According to r2SCAN with spin–orbit coupling, Ag3PO4 [C2/c] (remark: The undoped crystal's own electrons and holes change the coefficient by 10 μV/K or more up to 10¹⁸ per cm³ at 600 K and up to 10¹⁹ at 900 K, and the second set's often at heavier doping and lower temperature too. Those values, of which some even have their sign reversed, hang on the gap, and on giving electrons and holes the same relaxation time. r2SCAN usually makes a gap too narrow. HSE06 gives these bands a gap of 1.76 eV) has an intrinsic thermopower at 600 K of -375 μV/K and an intrinsic thermopower at 900 K of -301 μV/K.